DFT results

compound & symmetry & case & functional & remark & result \\
\hline
VCr2B6 & No. 191 & - & r²SCAN + SOC & - & orbital moments (spins along a, Cr) -0.016 μB \\
La3AuS6 & No. 2 & - & r²SCAN+rVV10 & - & mean electron effective mass 1.50 m_e \\
ordered In0.5Al0.5P0.5As0.5 & No. 109 & - & PBEsol+D3 & - & density of states within about 0.2 eV of the Fermi level 0.375 states/eV per atom \\
Ni3RhAl4 & No. 123 & - & DFT (r2SCAN) & without LO-TO splitting & highest zone-center phonon frequency 402 cm-1 \\
PuNb2O8 & No. 12 & - & DFT (r2SCAN) & - & site moments (Pu) 1.64 μB \\
BaCuSi2 & No. 59 & - & DFT (r2SCAN) & - & mean interband ε2 from 800 to 2500 nm 11 \\
ErAs/Si (100) Schottky contact & - & - & DFT (r2SCAN) & - & interface energy 1.44 J/m² \\
LiSr3Tl & Cmcm & - & DFT (PBEsol) & - & volume 36.8 Å³/atom \\
LiAlS2 & No. 122 & - & MS2 & doubtful: it includes the strain energy of another functional's geometry & formation energy -1.43 eV/atom \\
NaGdCu6O8 & No. 200 & - & r²SCAN+U & - & volume 10.7 Å³/atom \\
YLaAl2O6 & No. 148 & - & SevenNet-l3i5 (machine-learned potential) & - & lowest optical phonon at the zone centre (negative if imaginary) 101.6 cm⁻¹ \\
ordered NiGa0.8Al0.2 & No. 123 & (101) face, 8.5 Å thick film & DFT-LDA & doubtful: it includes the strain energy of another functional's geometry & surface energy 2.44 J/m2 \\
YAcPuO6 & No. 163 & - & r²SCAN shifted to the HSE06 gap & - & computed onset above band gap 0.10 eV; onset of direct absorption at 10 per μm 4.23 eV; direct absorption at 589 nm 0.00 per μm; efficiency of an ideal solar cell 0.5 μm thick by direct absorption 5.1 % \\
TaW3Se8 & No. 187 & +1% uniaxial strain parallel to [11-20] & MVS & - & computed band gap 0.00 eV \\
Y10In3Sn3 & No. 189 & - & DFT (r2SCAN) & - & magnetisation 0.017 T; spin polarisation at Fermi level 7 % \\
Ca3InP3 & No. 62 & In_P center, direct coordinates 0.05 0.25 0.37, Wyckoff symbol 4c & r²SCAN with HSE06 band edges & - & emission width at 300 K (electron capture at charge 0) 0.30 eV \\